DFT results

compound, symmetry, system, method, remark, result
Li3RuO4, P2/c, -, r²SCAN, -, bulk modulus K 100 GPa
TiW3B4, Pmm2, -, r²SCAN, -, average volume of titanium atoms by Bader partitioning 8.4 Å³; average volume of tungsten atoms by Bader partitioning 13.3 Å³; average volume of boron atoms by Bader partitioning 8.5 Å³
Mn2Co12P7, R-3, -, r²SCAN, -, formation energy -0.44 eV/atom
TbGa, Cmcm, -, r²SCAN, -, N(E_F) 0.57 per eV per atom
KTaO2, R3m, -, HSE06, -, p-type Fermi surface complexity factor calculated with the HSE06 hybrid functional 1.0; hole mass m_h along the lowest-mass direction with the HSE06 hybrid functional 0.52 m₀; maximum effective mass of holes over all directions with the HSE06 hybrid functional 0.94 m₀; assured hole complexity factor calculated with the HSE06 hybrid functional 1.0; assured hole density-of-states effective mass (HSE06) 0.60 m₀
PdPt2Sn6, P-3m1, -, r²SCAN, -, average interband ε₂ between 800 and 2500 nm 28
CuGa2Al, P21/m, -, r²SCAN, -, electric field gradient V_zz at Cu -0.26 ×10²¹ V/m²; Cu-site field-gradient asymmetry parameter 0.93; magnitude of the Cu quadrupole coupling constant 1.40 MHz; highest nuclear quadrupole resonance frequency of copper 0.795 MHz; electric field gradient V_zz at Ga -2.64 ×10²¹ V/m²; Ga-site field-gradient asymmetry parameter 0.11
DyErY2N4, P2/m, -, HSE06, 4f levels left out, calculated E_g 1.00 eV
Ba2SrSnS4, Imma, holes, HSE06 + SOC, -, S at carrier concentration 1e+18 cm⁻³ and T = 600 K 718 uV/K; S at carrier concentration 1e+19 cm⁻³ and T = 600 K 520 uV/K; S at carrier concentration 1e+20 cm⁻³ and T = 600 K 324 uV/K; S at carrier concentration 1e+21 cm⁻³ and T = 600 K 140 uV/K
ZnInGaSe4, I-4, -, r²SCAN, -, static dielectric constant κ 10.2
Sr2AgP, R-3m, -, r²SCAN+rVV10, -, pressure derivative of the band gap -60.1 meV/GPa; calculated derivative of the band gap with respect to ln V 1.73 eV; calculated a_V (lowest direct gap) 1.49 eV; bulk modulus under hydrostatic loading 28.8 GPa
Y2CuSi3, Imm2, -, r²SCAN, -, ε_1 at 633 nm 2.6; ε_2 at 633 nm 17
alunite (KAl3(SO4)2(OH)6), -, -, r²SCAN, -, cohesive energy 4.72 eV/atom
CrGeOS, Imm2, -, r²SCAN+rVV10, -, magnitude of the Ge quadrupole coupling constant 19.7 MHz; highest nuclear quadrupole resonance frequency of germanium 3.17 MHz; electric field gradient V_zz at O -8.08 ×10²¹ V/m²; O-site field-gradient asymmetry parameter 0.43; magnitude of the O quadrupole coupling constant 5.00 MHz; highest nuclear quadrupole resonance frequency of oxygen 1.45 MHz
amorphous HfO2, -, Ge on Hf's site, HSE06, this method missed its lab check; a learned potential made the glass, "std. dev. over sites, vertical level vs. VBM, +1 → 0 0.18 eV; std. dev. over sites, vertical level vs. VBM, -1 → 0 0.54 eV; std. dev. over sites, vertical level vs. VBM, -1 → -2 0.41 eV; std. dev. over sites, vertical level vs. VBM, -2 → -1 0.35 eV"
Sc3Ag2, I4/mmm, -, r²SCAN, -, Sc 3d electron count per atom (filled states) 1.9; barycentre of the filled part of the Sc 3d band referenced to the Fermi energy -1.35 eV; Ag 4d electron count per atom (filled states) 9.7; barycentre of the filled part of the Ag 4d band referenced to the Fermi energy -5.34 eV
Ca3Ti2Si4O14, C2/c, -, r²SCAN+U, -, opposite-spin valence band edge below the VBM 2.76 eV; onset of opposite-spin states above the bottom of the conduction band 0.59 eV
CuAu12Al6, R-3, -, r²SCAN, -, copper 3d density of states at the Fermi energy per eV per copper atom 0.095; gold 5d density of states at the Fermi energy per eV per gold atom 0.10; aluminum 3p density of states at the Fermi energy per eV per aluminum atom 0.34
In6N3PAs2, P31m, at a pressure of 4 GPa, BLYP, -, DOS within ~0.4 eV of E_F 0.139 states/eV per atom
C10H14N8O4S2, P21/c, "fluorine incorporated on the oxygen sublattice (FO), Wyckoff 4e, x = 0.41, y = 0.54, z = 0.65, equilibrated with the competing phases the compound would decompose into", r²SCAN+rVV10 with HSE06 band edges, -, ΔE_f(q = +1) with the Fermi energy at the VBM -0.31 eV; ΔE_f(q = 0) with the Fermi energy at the VBM 2.45 eV; ΔE_f(q = -1) with the Fermi energy at the VBM 5.00 eV
Na3CaFe2(PO4)3, R-3c, -, r²SCAN+U, -, crystal density 3.34 g/cm3; E_compound − E_competing phases 40 meV per atom
Hf2TiNi4Ge4, Immm, -, r²SCAN, -, formation energy -0.65 eV/atom
Li5RuO5, C2/m, -, r²SCAN, -, effective mass of electrons along the crystallographic b axis 1.3 m₀; electron effective mass along a direction 2° from [100] 8.6 m₀; effective electron mass at 2° to the ab-plane normal 49 m₀
K2CrS3, C2/c, -, r²SCAN+rVV10, -, n-type DOS effective mass 1.9 m₀; CB effective density of states at 300 K 6.7e+19 cm^-3; energy separation to the next conduction band of the same spin 0.00 eV; separation between the spin-up and spin-down conduction band minima 1.09 eV; hole effective mass 2.8 m₀; hole DOS effective mass 6.6 m₀
La2Au3ZnAl4, P-4m2, -, r²SCAN, -, unscreened Drude plasma energy 4.75 eV; smallest principal value of unscreened ħω_p 3.56 eV; lowest plasmon energy 12.75 eV; Q_LSP (−ε′/ε″) at 633 nm 0.03; solar energy absorption of an opaque layer 41 %; visible light transmittance of a 10 nm film 29 %
zirconium monogermanide (ZrGe), Fm-3m, -, r²SCAN, -, bulk modulus K 116 GPa
Si3BN5, P3, -, r²SCAN, -, V/N 10.2 A^3/atom
NbFeRuIr, Pmmm, -, r²SCAN, -, calculated E_g 0.00 eV
niobium ditelluride (NbTe2), P-6m2, -, r²SCAN+rVV10, -, average volume of niobium atoms by Bader partitioning 16.0 Å³; average volume of tellurium atoms by Bader partitioning 33.3 Å³
Cd4BeSe5, I-4, -, r²SCAN+rVV10 and r²SCAN, -, elastic stiffness C11 78.9 GPa; elastic stiffness C12 44.5 GPa; elastic stiffness C13 51.0 GPa; elastic stiffness C33 76.4 GPa; elastic stiffness C44 27.1 GPa; elastic stiffness C66 21.7 GPa
TlLa2NiO6, P21/c, -, r²SCAN+U, -, effective mass of electrons along the crystallographic b axis 0.64 m₀; electron effective mass along a direction 6° from [100] 2.3 m₀; effective electron mass at 6° to the ab-plane normal 8.2 m₀
TiFe14Ga, Cmmm, -, r²SCAN, -, ρλ along the worst axis 14.4 ×10⁻¹⁶ Ω m²; degree of spin polarization of the current 45 %